Simulation summary

PET-OMat-S (machine-learned potential) predicts that Sr2CaSnTe4 (P2/m) has a volume of the conventional unit cell of 285.1 Å³, a number of atoms in the cell of 8 and a volume per atom of 35.64 Å³. DFT (r2SCAN) predicts that Sc₄BSb₂ (I4/mmm) has a volume of the conventional unit cell (Z = 2) of 308.2 Å³.